monoclinic SnMoO₂ [P2/c], 300 K / r2SCAN+U+rVV10 (remark: metallic, and in good metals electrons carry most of the heat; the lattice part leaves out scattering by electrons, so may be too high) / a-axis lattice thermal conductivity: 5.6 W m-1 K-1 / phonon thermal conductivity along b: 7.7 W m-1 K-1 / c-axis phonon thermal conductivity kph: 8.3 W m-1 K-1